Computed values

Task: estimate the r²SCAN result for La₄Po₃Te (Pm3̄m).
Answer: cell volume (8 atoms) 288.7 Å³

Q: What does GGA-PBEsol give for NpF₃ (P6₃/m)?
A: The unit cell volume (8 atoms) is 124.0 Å³.

Task: estimate the r²SCAN result for A-site-ordered perovskite YCu3Mn4O12 (Im-3).
Answer: unit cell volume (Z = 2) 378.4 Å³ and volume per atom 9.460 Å³

Task: estimate the r²SCAN result for NiNdGe₃ (I4mm).
Answer: volume of the unit cell (Z = 2) 183.7 Å³